Computed values

At the r2SCAN+D3(BJ) level, a sheet of BiSb5SeTe8 [Cm] (2 layers) shows a cleavage energy of 0.30 J/m2. At the r2SCAN+rVV10 level, Cr2AuTe4 [#227] shows a sizes of spin moments (with spin-orbit coupling, Cr) of 3.10 μB, a sizes of spin moments (with spin-orbit coupling, Te) of 0.15 μB and a net spin moment (with spin-orbit coupling) of 5.70 μB per formula unit. At the r2SCAN+U level, TiGeMoO6 [Pmn21] shows a magnetic moment of 0.00 μB/atom. At the r2SCAN+rVV10 with HSE06 band edges level, cubic SrTe(100)/orthorhombic MoO3(100) shows a valence offset (film less substrate) of 3.03 eV and a conduction offset (film less substrate) of 2.02 eV. At the GW (G₀W₀@HSE06) level, tetragonal silver indium selenide (+1.6% [001] uniaxial strain) shows an onset of strong absorption (10 per μm) of 2.270 eV, a reflectance at 589 nm of 24.15 %, a refractive index at 589 nm of 2.873, an extinction coefficient at 589 nm of 0.386, a refractive index at 193 nm of 2.277 and an extinction coefficient at 193 nm of 1.471. Experiment gives unstrained AgInSe2 (chalcopyrite, I-42d) a refractive index of 2.62 (at 10600 nm). At the r2SCAN meta-GGA level, FeB-type YCu [Pnma] shows a mean Bader charge (Y) of 1.48 e and a mean Bader charge (Cu) of -1.48 e. According to r2SCAN+rVV10, InScRb2Te4 [#121] has a nearest neighbours (In–Te) of 2.82 Å, a nearest neighbours (Sc–Te) of 2.82 Å and a nearest neighbours (Rb–Rb) of 3.64 Å. According to r2SCAN+rVV10, C18H12CuS12 [#2] has a magnetic moment of 0.00 μB/atom. At the r2SCAN+rVV10 with HSE06 band edges level, cubic K2Se(110)/chalcopyrite CuBS2(101) shows a valence offset (film less substrate) of -0.31 eV and a conduction offset (film less substrate) of -0.08 eV. According to HSE06 + SOC, valence-band holes in Sr2PN3 [#64] has a Seebeck coefficient at 900 K (doping 1e+18 per cm³) of 712 μV/K, a Seebeck coefficient at 900 K (doping 1e+19 per cm³) of 514 μV/K, a Seebeck coefficient at 900 K (doping 1e+20 per cm³) of 319 μV/K and a Seebeck coefficient at 900 K (doping 1e+21 per cm³) of 142 μV/K. According to HSE06+BSE, VIn3O7 [#160] has a binding energy of the lowest direct exciton of 1.393 eV, an energy of the lowest bright exciton of 3.461 eV and a refractive index at 589 nm with excitons of 2.041. At the the RPA on formation and cohesion (on r2SCAN's orbitals) level, LiClO4·3H2O [#186] shows a cohesive energy by the RPA of 3.11 eV per atom and a formation energy by the RPA of -0.858 eV per atom. In the lab, LiClO4·3H2O (P63mc) shows a formation enthalpy of -1298 kJ/mol for LiClO4(H2O)3 (hexagonal). According to r2SCAN meta-GGA, BiPd4Mg3 [#229] (remark: with spin-orbit coupling) has an energy above competing phases of 66 meV/atom. At the r2SCAN meta-GGA level, IrSnS4 [#57] shows a density of 5.52 g/cm³, an energy above competing phases of 5 meV/atom and a cohesive energy of 4.20 eV/atom. At the r2SCAN with HSE06 band edges level, RhSi on diamond(110) (remark: this method failed its lab check) shows an electron barrier of 4.23 eV and a hole barrier of 1.07 eV. At the r2SCAN meta-GGA level, CuRh3Sr2 [#166] shows a field gradient Vzz (Sr) of -0.86 ×10²¹ V/m², a field gradient's asymmetry (Sr) of 0.00, a quadrupole coupling size (Sr) of 6.38 MHz, a highest NQR line (Sr) of 1.06 MHz, a field gradient Vzz (Rh) of 5.64 ×10²¹ V/m² and a field gradient's asymmetry (Rh) of 0.55.